| formula | space group | case | theory | result |
|---|---|---|---|---|
| ZrPd2O6 | P-31m | (11-20) surface, 10.2 Å film | HISS | surface EA 5.84 eV |
| orthorhombic metaboric acid (H3B3O6) | - | - | r2SCAN+rVV10 | elastic constant C44 1.7 GPa; elastic constant C55 25.8 GPa; elastic constant C66 3.4 GPa |